r2SCAN run on SrAgAl4 (space group Cmcm) finished: perceptual lightness L* = 86, CIELAB a* = 1, CIELAB yellow-blue coordinate b* = 0.00, CIELAB chroma C* = 1
r2SCAN run on CoPd3 (space group P4/mmm) finished: perceptual lightness L* = 86, CIELAB a* = 1, CIELAB yellow-blue coordinate b* = 3, CIELAB chroma C* = 3
r2SCAN+rVV10 run on SnBiP (space group C2/m) finished: perceptual lightness L* = 86, CIELAB a* = 0.00, CIELAB yellow-blue coordinate b* = 2, CIELAB chroma C* = 2
r2SCAN run on Mg3RuPd2Ga3 (space group P-62m) finished: perceptual lightness L* = 80, CIELAB a* = 1, CIELAB yellow-blue coordinate b* = 2, CIELAB chroma C* = 2